Q: What does r2SCAN+rVV10 give for BaMg2As2(10-11) [P-3m1] covered by CaBr2(010) [Pnnm]?
A: The W_sep is 0.38 J m⁻², the shortest film–substrate distance is 2.59 Å and the interfacial dipole shift is 1.55 eV.

Task: estimate the DFT-r2SCAN result for monoclinic Tl2CdCa8 (C2/m).
Answer: site-resolved magnetic moment (Cd) -0.06 μ_B